r2SCAN+rVV10 predicts that RaSr2S3 (space group P-3m1) has a hole effective mass in the ab plane of 1.0 m0 and an effective mass of holes in the c direction of 1.0 m0.